## tetragonal Co4PdPt5 [P4/mmm, tetragonal]
DFT-r2SCAN results
ΔE_hull: 1 meV/atom
energy of cohesion: 5.28 eV/atom
Fermi-level density of states: 0.73 per eV per atom
bare Sommerfeld coefficient: 17.1 mJ/(mol K²)
mass per unit volume: 15.98 g cm⁻³
DFT+SOC formation energy: -0.124 eV/atom

## tetragonal La2MgPd3Si4 [P-4m2, tetragonal]
DFT-r2SCAN results
ΔE_hull: 37 meV/atom
energy of cohesion: 4.90 eV/atom
Fermi-level density of states: 0.35 per eV per atom
bare Sommerfeld coefficient: 8.2 mJ/(mol K²)
mass per unit volume: 6.42 g cm⁻³

## tetragonal YSc4Ga5 [P4/mmm, tetragonal]
DFT-r2SCAN results
ΔE_hull: 74 meV/atom
energy of cohesion: 4.07 eV/atom
Fermi-level density of states: 0.41 per eV per atom
bare Sommerfeld coefficient: 9.7 mJ/(mol K²)
mass per unit volume: 5.28 g cm⁻³

## tetragonal Ti3S [P42/n, tetragonal]
DFT-r2SCAN results
ΔE_hull: 5 meV/atom
energy of cohesion: 5.17 eV/atom
Fermi-level density of states: 0.71 per eV per atom
bare Sommerfeld coefficient: 6.72 mJ/(mol K²)
mass per unit volume: 4.91 g cm⁻³

## hexagonal Ca3SiO5 (tricalcium silicate) [P63mc, hexagonal]
r²SCAN, harmonic, at constant volume results
C_V(298 K) from r2SCAN harmonic phonons: 167.4 J/(mol K)
experiment: Ca3SiO5 (phase not stated): heat capacity 171.9 J/(mol K) (single crystal, 298 K)

## cubic Mg6Si2N [Fm-3m, cubic]
DFT-r2SCAN results
ΔE_hull: 128 meV/atom
energy of cohesion: 2.99 eV/atom
Fermi-level density of states: 0.42 per eV per atom
bare Sommerfeld coefficient: 8.82 mJ/(mol K²)
mass per unit volume: 2.37 g cm⁻³

## tetragonal Ce2MgNi2 [P4/mbm, tetragonal]
DFT-r2SCAN results
energy of cohesion: 4.04 eV/atom
Fermi-level density of states: 1.28 per eV per atom
bare Sommerfeld coefficient: 15.05 mJ/(mol K²)
mass per unit volume: 6.88 g cm⁻³

## hexagonal Nb3AlN2 [P63/mmc, hexagonal]
PBEsol+DMFT results
electronic heat capacity coefficient: 8.340 mJ/(mol K²)

## monoclinic Ta3NbRu [C2/m, monoclinic]
DFT-r2SCAN results
ΔE_hull: 50 meV/atom
energy of cohesion: 7.54 eV/atom
Fermi-level density of states: 0.52 per eV per atom
bare Sommerfeld coefficient: 6.15 mJ/(mol K²)
mass per unit volume: 14.36 g cm⁻³
DFT+SOC formation energy: -0.225 eV/atom

## monoclinic Mg2Mn3CrS8 [C2/m, monoclinic]
DFT-r2SCAN results
ΔE_hull: 56 meV/atom
energy of cohesion: 3.99 eV/atom
Fermi-level density of states: 0.19 per eV per atom
bare Sommerfeld coefficient: 6.4 mJ/(mol K²)
mass per unit volume: 3.23 g cm⁻³

## orthorhombic CoTaTe5 [Cmcm, orthorhombic]
r²SCAN+rVV10 results
ΔE_hull: 25 meV/atom
energy of cohesion: 3.95 eV/atom
Fermi-level density of states: 0.40 per eV per atom
bare Sommerfeld coefficient: 6.58 mJ/(mol K²)
mass per unit volume: 8.01 g cm⁻³
DFT+SOC formation energy: -0.255 eV/atom

## Sr2MgPd4As3 [P-4m2]
DFT-r2SCAN results
ΔE_hull: 72 meV/atom
energy of cohesion: 3.87 eV/atom
Fermi-level density of states: 0.47 per eV per atom
bare Sommerfeld coefficient: 11.0 mJ/(mol K²)
mass per unit volume: 7.05 g cm⁻³

## tetragonal Ca4Bi2Sb [I-42d, tetragonal]
r²SCAN+rVV10 results
ΔE_hull: 11 meV/atom
energy of cohesion: 3.48 eV/atom
Fermi-level density of states: 0.68 per eV per atom
bare Sommerfeld coefficient: 11.27 mJ/(mol K²)
mass per unit volume: 5.36 g cm⁻³
DFT+SOC formation energy: -1.095 eV/atom

## trigonal NbSnS2Se2 [P-3m1, trigonal]
PBEsol+DMFT results
electronic heat capacity coefficient: 7.632 mJ/(mol K²)

## monoclinic Hf3Zr2TaN6 [C2/m, monoclinic]
DFT-r2SCAN results
ΔE_hull: 101 meV/atom
energy of cohesion: 7.35 eV/atom
Fermi-level density of states: 0.33 per eV per atom
bare Sommerfeld coefficient: 9.2 mJ/(mol K²)
mass per unit volume: 11.75 g cm⁻³
DFT+SOC formation energy: -1.754 eV/atom

## tetragonal RuIr2Cu [P4/mmm, tetragonal]
DFT-r2SCAN results
ΔE_hull: 69 meV/atom
energy of cohesion: 6.07 eV/atom
Fermi-level density of states: 0.82 per eV per atom
bare Sommerfeld coefficient: 7.68 mJ/(mol K²)
mass per unit volume: 16.98 g cm⁻³
DFT+SOC formation energy: 0.028 eV/atom

## tetragonal CaCuP [I41md, tetragonal]
DFT-r2SCAN results
ΔE_hull: 60 meV/atom
energy of cohesion: 4.06 eV/atom
Fermi-level density of states: 0.26 per eV per atom
bare Sommerfeld coefficient: 1.86 mJ/(mol K²)
mass per unit volume: 4.04 g cm⁻³

## Zr3Ti4 [P63/m]
DFT-r2SCAN results
ΔE_hull: 55 meV/atom
energy of cohesion: 5.06 eV/atom
Fermi-level density of states: 0.94 per eV per atom
bare Sommerfeld coefficient: 15.47 mJ/(mol K²)
mass per unit volume: 5.54 g cm⁻³

## TaRh [P4/mmm]
PBEsol+DMFT results
electronic heat capacity coefficient: 3.600 mJ/(mol K²)

## rhombohedral Ba17Sr12 [R3m, rhombohedral]
DFT-r2SCAN results
ΔE_hull: 31 meV/atom
energy of cohesion: 1.92 eV/atom
Fermi-level density of states: 0.94 per eV per atom
bare Sommerfeld coefficient: 64.4 mJ/(mol K²)
mass per unit volume: 2.99 g cm⁻³

## orthorhombic ordered Fe3Al0.75Ga0.25 [Imm2, orthorhombic]
PBEsol+DMFT results
electronic heat capacity coefficient: 73.60 mJ/(mol K²)

## tetragonal IrRhIn4 [P4/mmm, tetragonal]
PBEsol+DMFT results
electronic heat capacity coefficient: 7.824 mJ/(mol K²)

## orthorhombic Ba3Sr4O7 [Immm, orthorhombic]
harmonic phonons in HSE06 (as a correction to r²SCAN's) results
phonon entropy at 298 K calculated with the HSE06 hybrid functional: 447 J/(mol K)
heat capacity at 298 K in the harmonic approximation (HSE06): 321 J/(mol K)
HSE06 ratio of the top to the bottom of the first phonon gap (1 if gapless): 1
highest zone-centre mode wavenumber from HSE06 neglecting LO/TO splitting: 445 cm-1
HSE06 imaginary soft-mode frequency (most negative value, 0 if none): 0 cm-1
wavenumber of the lowest-lying q = 0 optical phonon at the HSE06 level (negative for an unstable mode): 53 cm-1

## CsSnSe2S [P-1]
r²SCAN+rVV10 results
vibrational contribution to the entropy at 50 K: 43.5 J/(mol K)
vibrational contribution to the entropy at 100 K: 95.5 J/(mol K)
vibrational contribution to the entropy at 200 K: 166.5 J/(mol K)
vibrational contribution to the entropy at 298 K: 213.0 J/(mol K)
vibrational contribution to the entropy at 600 K: 298.0 J/(mol K)
vibrational contribution to the entropy at 1000 K: 361.0 J/(mol K)

## tetragonal EuGa2Al2 [I4/mmm, tetragonal]
DFT-r2SCAN results
ΔE_hull: 0.0 meV/atom
energy of cohesion: 3.50 eV/atom
Fermi-level density of states: 0.29 per eV per atom
bare Sommerfeld coefficient: 3.45 mJ/(mol K²)
mass per unit volume: 5.75 g cm⁻³

## CrCo8 [I4/mmm], +0.8% uniaxial strain along [100]
PBEsol+DMFT results
electronic heat capacity coefficient: 71.739 mJ/(mol K²)

## rhombohedral Ca3Pt8Bi [R3m, rhombohedral]
DFT-r2SCAN results
ΔE_hull: 35 meV/atom
energy of cohesion: 5.30 eV/atom
Fermi-level density of states: 0.53 per eV per atom
bare Sommerfeld coefficient: 15.1 mJ/(mol K²)
mass per unit volume: 13.89 g cm⁻³
DFT+SOC formation energy: -0.757 eV/atom

## tetragonal Co2CrS4 [P-42m, tetragonal]
PBEsol+DMFT results
electronic heat capacity coefficient: 39.361 mJ/(mol K²)

## rhombohedral Ti3C2H [R3m, rhombohedral]
PBEsol+DMFT at 600 K with a fixed double counting results
magnetic-ion PDOS normalized to the total DOS at the poorer DMFT gap edge (0 when the gap is absent or determined by a wide band): 0.00 %
electronic heat capacity coefficient by DMFT: 6.54 mJ/(mol K²)

## glassy Si26B11.8Al4.2O22N36
r²SCAN+rVV10 results
remark: a learned potential made the glass
vibrational entropy S_vib at 300 K: 1.26 k_B per atom
zero-point vibrational energy: 116 meV/atom

## Ca2Pt6SiB [R-3m]
DFT-r2SCAN results
ΔE_hull: 45 meV/atom
energy of cohesion: 5.79 eV/atom
Fermi-level density of states: 0.22 per eV per atom
bare Sommerfeld coefficient: 5.1 mJ/(mol K²)
mass per unit volume: 12.43 g cm⁻³
DFT+SOC formation energy: -0.835 eV/atom

## BeCr2O4 [Pnma]
r²SCAN+U results
isochoric heat capacity C_V at T = 50 K: 4.2 J/(mol K)
isochoric heat capacity C_V at T = 100 K: 23.8 J/(mol K)
isochoric heat capacity C_V at T = 200 K: 76.3 J/(mol K)
isochoric heat capacity C_V at T = 298 K: 112.7 J/(mol K)
isochoric heat capacity C_V at T = 600 K: 154.0 J/(mol K)
isochoric heat capacity C_V at T = 1000 K: 166.6 J/(mol K)